{"compound": "CuSiO3·H2O", "space_group": "R-3", "method": "r2SCAN", "Young's modulus (isotropic average) [GPa]": 115, "elastic stiffness c11 [GPa]": 161, "elastic stiffness c12 [GPa]": 75.4, "elastic stiffness c13 [GPa]": 63.1, "elastic stiffness c33 [GPa]": 174, "elastic stiffness c66 [GPa]": 42.8}